DFT results

C2Fe2Y (Fddd, #70); r2SCAN meta-GGA; B_0 236 GPa
As2BiO8Y (I-4m2, #119); r2SCAN meta-GGA; B_0 130 GPa
La3RuIn (Pm-3m); r2SCAN meta-GGA; B_0 51 GPa
Cl6CsInK2 (R-3, #148); Hartree-Fock; B_0 13 GPa
3R-CS2Ta2 (R-3m, #166); r2SCAN+rVV10; B_0 77 GPa
AgS2Sc (P3m1, #156); DFT (PBEsol); B_0 80 GPa
Au27Li26Y (Pm-3m, #221); r2SCAN meta-GGA; B_0 62 GPa
GeP4SnZn2 (I-4, #82); r2SCAN meta-GGA; B_0 79 GPa
P2Th (Pnma, #62); r2SCAN meta-GGA; B_0 103 GPa
Ti2TaSn (P42/mmc); PET-OMat-S (machine-learned potential) (remark: doubtful: the cell is unstable against strain in DFT); B_0 126 GPa
Co3Si7Y3 (Amm2, #38); r2SCAN meta-GGA; B_0 133 GPa
Nb5Ru6Ta (Immm, #71); r2SCAN meta-GGA; B_0 250 GPa
O6Sb2U (C2/m, #12); r2SCAN+D4; B_0 45 GPa
AlC2PTa4 (P-6m2, #187); r2SCAN meta-GGA; B_0 216 GPa
CoMnO6Y2 (P21/c, #14); r2SCAN meta-GGA; B_0 195 GPa
zinc-blende BeSe; r2SCAN meta-GGA; B_0 80 GPa; vs experiment: bulk modulus 92.2 GPa
shandite Co3S2Sn2; r2SCAN meta-GGA; B_0 113 GPa
Ge3Pt2 (Pnma, #62); r2SCAN meta-GGA; B_0 135 GPa
BaRhSi (P213, #198); r2SCAN meta-GGA; B_0 73 GPa
Ca2Ga2S5 (P-3m1, #164); PET-OMAD-S+D3(BJ) (machine-learned potential); B_0 49 GPa
CInRuY2 (P4/mmm, #123); r2SCAN meta-GGA; B_0 113 GPa
NiAs-type ScTe; DFT (PBEsol); B_0 71 GPa
CrFeSe4 (C2/m, #12); r2SCAN+rVV10; B_0 39 GPa
RhRuZr4 (P4/mmm, #123); SevenNet-0 (machine-learned potential); B_0 117 GPa
Co2SbTe (P-6m2); r2SCAN meta-GGA; B_0 87 GPa
EuGe3Pt (I4mm, #107); r2SCAN meta-GGA; B_0 95 GPa
SrAg(SeO3)2 (C2/c); r2SCAN meta-GGA; B_0 47 GPa
B4MgTc (Cmmm, #65); r2SCAN meta-GGA; B_0 215 GPa
Al3Ir2PdZr3 (P-62m, #189); r2SCAN meta-GGA; B_0 166 GPa
CuCoPtS4 (Imma); r2SCAN meta-GGA; B_0 119 GPa
La2Zn2In (P4/mbm); r2SCAN meta-GGA; B_0 53 GPa
Ba3Fe2NbO9 (P-3m1, #164); r2SCAN+U; B_0 158 GPa